First-principles data

Within r2SCAN+rVV10, triclinic (C6H10N2)Br2 (space group No. 2) is found to have a field gradient Vzz (N) of 2.29 ×10²¹ V/m², a field gradient's asymmetry (N) of 0.07, a quadrupole coupling size (N) of 1.13 MHz, a highest NQR line (N) of 0.867 MHz, a field gradient Vzz (Br) of -5.41 ×10²¹ V/m² and a field gradient's asymmetry (Br) of 0.96. Within PET-OMAD-S (machine-learned potential), rhombohedral ordered MgS0.5Se0.5 (space group No. 166) is found to have a mean lattice thermal conductivity at 300 K of 5.202 W/(m K), a lattice thermal conductivity across the c axis at 300 K of 5.078 W/(m K), a lattice thermal conductivity along the c axis at 300 K of 5.451 W/(m K) and a mean lattice thermal conductivity at 300 K with a single isotope of each element of 5.344 W/(m K). rhombohedral La3Rh7Au2 (space group No. 166) was studied in r2SCAN, where its mean Bader charge (La) equals 1.52 e, its mean Bader charge (Rh) equals -0.50 e and its mean Bader charge (Au) equals -0.53 e. Within r2SCAN, V6W5Cr (space group Immm) (remark: metallic, and in good metals electrons carry most of the heat) is found to have a bulk over shear modulus of 3.00, a longitudinal sound speed of 5.09 km/s, a transverse sound speed of 2.44 km/s, a mean sound speed of 2.75 km/s, a Debye temperature of 338 K and a minimum lattice thermal conductivity of 0.95 W/(m K). Within r2SCAN, the (101) surface plane of tetragonal Ra3Bi2O6 (space group No. 139) is found to have a surface energy of 0.31 J/m2. Within r2SCAN, tetragonal CeMg2Ag4 (space group No. 139) is found to have a field gradient Vzz (Mg) of 0.14 ×10²¹ V/m², a field gradient's asymmetry (Mg) of 0.26, a quadrupole coupling size (Mg) of 0.651 MHz, a highest NQR line (Mg) of 0.193 MHz, a field gradient Vzz (Ag) of 5.98 ×10²¹ V/m² and a field gradient's asymmetry (Ag) of 0.15. AgZn2GaS4 (space group I-42m) was studied in r2SCAN, where its highest polar longitudinal frequency equals 387 cm-1. Within r2SCAN, an Y3Si5/InAs(110) stack is found to have an interface energy of -0.18 J/m².